Calculated properties

We ran DFT-r2SCAN on Li2Ac3Tl4 (space group C2/m) and found that its E above hull is 7 meV atom⁻¹, its cohesive energy (E$_{coh}$) is 2.89 eV atom⁻¹, its DOS at E$_{F}$ is 0.45 per eV per atom, its bare electronic specific heat coefficient γ is 9.63 mJ/(mol K²), its volumetric mass density is 9.18 g/cm^3 and its DFT+SOC formation energy is -0.480 eV atom⁻¹.
We ran DFT-r2SCAN on Ti3NbSb (space group P-1) and found that its E above hull is 62 meV atom⁻¹, its cohesive energy (E$_{coh}$) is 4.90 eV atom⁻¹, its DOS at E$_{F}$ is 0.70 per eV per atom, its bare electronic specific heat coefficient γ is 8.20 mJ/(mol K²), its volumetric mass density is 6.61 g/cm^3 and its DFT+SOC formation energy is -0.291 eV atom⁻¹.
When Zn$_{2}$Pt$_{9}$Sb (space group P4/mmm) is calculated with DFT-r2SCAN, the E above hull is 17 meV atom⁻¹, the cohesive energy (E$_{coh}$) is 5.04 eV atom⁻¹, the DOS at E$_{F}$ is 0.59 per eV per atom, the bare electronic specific heat coefficient γ is 16.7 mJ/(mol K²), the volumetric mass density is 18.1 g/cm^3 and the DFT+SOC formation energy is -0.297 eV atom⁻¹.
When SnRh$_{5}$Ca$_{2}$Si$_{2}$ (space group P4/mbm) is calculated with DFT-r2SCAN, the E above hull is 0.0 meV atom⁻¹, the cohesive energy (E$_{coh}$) is 5.26 eV atom⁻¹, the DOS at E$_{F}$ is 0.22 per eV per atom, the bare electronic specific heat coefficient γ is 5.1 mJ/(mol K²), the volumetric mass density is 7.74 g/cm^3 and the DFT+SOC formation energy is -0.855 eV atom⁻¹.
We ran DFT-r2SCAN on Sc3Zn2Al (space group Cmmm) and found that its E above hull is 0.0 meV atom⁻¹, its cohesive energy (E$_{coh}$) is 3.54 eV atom⁻¹, its DOS at E$_{F}$ is 0.79 per eV per atom, its bare electronic specific heat coefficient γ is 11.22 mJ/(mol K²) and its volumetric mass density is 4.32 g/cm^3.
We ran r²SCAN with the coupling to phonons on Mn5Si3-type Zr$_{5}$Si$_{3}$ and found that its Sommerfeld constant from r2SCAN with any spin-orbit coupling correction included is 8.32 mJ/(mol K²). Experiment gives it a Sommerfeld coefficient of 23.36 mJ/(mol K²) (low-temperature specific heat).
We ran DFT-r2SCAN on Ta$_{3}$AgO$_{8}$ (space group Ibam) and found that its Cv (T = 50 K) is 46 J/(mol K), its Cv (T = 100 K) is 103 J/(mol K), its Cv (T = 200 K) is 182 J/(mol K), its Cv (T = 298 K) is 226 J/(mol K), its Cv (T = 600 K) is 275 J/(mol K) and its Cv (T = 1000 K) is 290 J/(mol K).
We ran PBEsol+DMFT on Ag$_{3}$Ni$_{4}$Co (space group Cmm2) (lattice parameters set to CoNi$_{4}$Cu$_{3}$ values) and found that its Sommerfeld coefficient γ is 92.72 mJ/(mol K²).